Computed values

| formula | space group | theory | remark | result |
|---|---|---|---|---|
| Mg2SiGeO6 | C2/m, monoclinic | r2SCAN meta-GGA | - | unit cell volume 172.2 Å³; number of formula units Z 2 |
| intermetallic HfPtPdZn | I-4m2, tetragonal | optB88-vdW | - | unit cell volume (8 atoms) 130.0 Å³ |
| NaC2N3 | R32, rhombohedral | r2SCAN meta-GGA | - | unit cell volume (hexagonal axes) 680.9 Å³; number of atoms in the cell 54; volume per atom 12.61 Å³ |
| aluminum indium antimonide (AlIn3Sb4) | P-43m, cubic | MACE-MPA-0 (machine-learned potential) | - | unit cell volume 275.2 Å³; number of formula units Z 1 |
| ZrSnS3 | Pnma | revPBE | it relaxed far from the starting structure | unit cell volume (Z = 4) 734.2 Å³ |
| intermetallic VCu8 | I4/mmm, tetragonal | r²SCAN+D3(BJ) | not the ground state | unit cell volume 209.3 Å³; number of atoms in the cell 18; volume per atom 11.63 Å³ |
| Cs3KSc4Te8 | Imm2 | DFT (PBEsol) | - | unit cell volume 1081 Å³; number of formula units Z 2; volume per atom 33.79 Å³ |
| rubidium tin molybdenum fluoride (RbSnMoF6) | Imma, orthorhombic | r²SCAN+U | - | unit cell volume 652.3 Å³; number of formula units Z 4 |
| Cs2SF6 | Pc | r2SCAN meta-GGA | - | unit cell volume 385.2 Å³; number of formula units Z 2 |
| NaIrS2 | R3m | PET-MAD-S 1.6 (machine-learned potential) | - | unit cell volume (hexagonal axes, 12 atoms) 216.7 Å³ |
| FePtNi6 | Pmm2 | PET-OMat-S (machine-learned potential) | - | unit cell volume (Z = 1) 92.74 Å³ |
| Ag2FeSiS4 | Fmm2, orthorhombic | DFT (PBEsol) | - | unit cell volume 632.0 Å³; number of atoms in the cell 32 |
| SiGe3O8 | C2/m | DFT (PBE) | - | unit cell volume 224.2 Å³; number of formula units Z 2; volume per atom 9.341 Å³ |
| GdPd15PSe31 | P1 | r²SCAN+rVV10 | - | unit cell volume 1064 Å³; number of atoms in the cell 48 |
| lanthanum titanium nickel oxide (La2TiNiO6) | P4/mmm, tetragonal | DFT (PBEsol) | - | unit cell volume 115.2 Å³; number of atoms in the cell 10 |
| CdSnO3 | Pnma | HSE06 hybrid DFT | - | unit cell volume 241.4 Å³; number of formula units Z 4 |
| CSi5N8 | I-4, tetragonal | PET-MAD-S 1.6 (machine-learned potential) | - | unit cell volume (28 atoms) 248.5 Å³ |
| Hf2ZrS4Se2 | P3m1, trigonal | r²SCAN+D3(BJ) | - | unit cell volume (9 atoms) 210.7 Å³ |
| ordered Mg0.25Zn0.75Te | P-43m, cubic | HISS | - | unit cell volume 237.8 Å³; number of atoms in the cell 8 |
| Zn4S2SeTe | P4mm, tetragonal | AM05 | - | unit cell volume 158.6 Å³; number of formula units Z 1 |
| wurtzite AlAs | P63mc | PBE+D3(BJ) | - | unit cell volume (4 atoms) 91.28 Å³ |
| lead strontium tin oxide (PbSrSn2O6) | I-42m, tetragonal | MACE-MPA-0 (machine-learned potential) | - | unit cell volume 276.6 Å³; number of atoms in the cell 20 |
| cesium silver cadmium iodide (CsAgCd2I6) | P21, monoclinic | r²SCAN+rVV10 | - | unit cell volume (20 atoms) 815.8 Å³ |
| In3BP3As | P3m1 | r2SCAN meta-GGA | - | unit cell volume (Z = 1) 183.1 Å³; volume per atom 22.89 Å³ |